Computed values

* Ba3Ga4Sn4 (space group Immm, no. 71): r2SCAN energy above hull 59 meV/atom, cohesive energy 3.33 eV/atom, states at Fermi level 0.33 per eV per atom, unenhanced Sommerfeld coefficient 8.5 mJ/(mol K²), density 5.91 g/cm³, formation energy with spin-orbit coupling -0.552 eV/atom
* Sr2Pt3Al5 (space group Cmc21, no. 36): r2SCAN energy above hull 139 meV/atom, cohesive energy 4.68 eV/atom, states at Fermi level 0.46 per eV per atom, unenhanced Sommerfeld coefficient 10.9 mJ/(mol K²), density 7.51 g/cm³, formation energy with spin-orbit coupling -0.809 eV/atom
* FrEuMnSe3 (space group Cmcm, no. 63): r2SCAN+rVV10 energy above hull 27 meV/atom, states at Fermi level 0.60 per eV per atom, unenhanced Sommerfeld coefficient 8.46 mJ/(mol K²), density 5.70 g/cm³, formation energy with spin-orbit coupling -1.524 eV/atom
* BaSrPt (space group C2/m): r2SCAN+rVV10 energy above hull 32 meV/atom, cohesive energy 4.07 eV/atom, states at Fermi level 0.37 per eV per atom, unenhanced Sommerfeld coefficient 2.64 mJ/(mol K²), density 5.63 g/cm³, formation energy with spin-orbit coupling -0.587 eV/atom
* CaRh4Sb12 (space group Im-3, no. 204): r2SCAN energy above hull 53 meV/atom, cohesive energy 3.68 eV/atom, states at Fermi level 0.34 per eV per atom, unenhanced Sommerfeld coefficient 13.8 mJ/(mol K²), density 7.69 g/cm³, formation energy with spin-orbit coupling -0.473 eV/atom
* CaRh2GaSn (space group P4/nmm, no. 129): r2SCAN energy above hull 47 meV/atom, cohesive energy 4.51 eV/atom, states at Fermi level 0.50 per eV per atom, unenhanced Sommerfeld coefficient 5.85 mJ/(mol K²), density 7.35 g/cm³, formation energy with spin-orbit coupling -0.691 eV/atom
* Ca3Cu2Zn (space group P4/mmm, no. 123): r2SCAN energy above hull 96 meV/atom, cohesive energy 2.64 eV/atom, states at Fermi level 0.80 per eV per atom, unenhanced Sommerfeld coefficient 11.40 mJ/(mol K²), density 3.79 g/cm³
* FeRhIrPt (space group Pmmm): r2SCAN energy above hull 32 meV/atom, cohesive energy 5.90 eV/atom, states at Fermi level 0.69 per eV per atom, unenhanced Sommerfeld coefficient 6.48 mJ/(mol K²), density 16.26 g/cm³, formation energy with spin-orbit coupling -0.167 eV/atom